Calculated properties

Q: What does r2SCAN+rVV10 give for Rb4SnSiTe6 (space group P1)?
A: The distance to the convex hull is 18 meV atom⁻¹, the cohesive energy per atom is 3.03 eV/atom, the density is 4.20 g/cm^3 and the ΔHf (incl. SOC) is -0.804 eV/atom.

Q: What does r2SCAN+U give for LiInCr4O8 (space group F-43m)?
A: The distance to the convex hull is 0.0 meV atom⁻¹ and the density is 5.07 g/cm^3.

Task: estimate the r²SCAN result for K3La(BO3)2 (space group Pnnm, no. 58).
Answer: distance to the convex hull 0.0 meV atom⁻¹, cohesive energy per atom 5.65 eV/atom and density 3.24 g/cm^3

Task: estimate the r2SCAN+rVV10 result for RbPb2NpBr8 (space group P2/m).
Answer: distance to the convex hull 88 meV atom⁻¹, cohesive energy per atom 3.43 eV/atom, density 5.07 g/cm^3 and ΔHf (incl. SOC) -1.377 eV/atom